DFT results

Q: What does AMSET without the carriers' screening of phonons (r2SCAN's bands fitted to HSE06's, with spin-orbit coupling) give for Ag2AuSn5P6 in I-42m, No. 121 (temperature: 900, bands: hse06, carriers: electrons, doping: 19)?
A: The Seebeck coefficient calculated with AMSET at 900 K and an electron concentration of 10¹⁹ cm⁻³ is -415 μV K⁻¹, the maximum n-type power factor at 900 K (AMSET) is 36.2 μW/(cm K²), the peak n-type thermoelectric power factor S²σ at 900 K along the most favorable axis, from AMSET is 39.8 μW/(cm K²), the thermoelectric power factor (PF) anisotropy ratio, best/worst axis, with electron doping optimised for the best axis (AMSET, T = 900 K) is 1.2 and the ZT at optimal n-type doping (T = 900 K, assumed κL) is 1.98.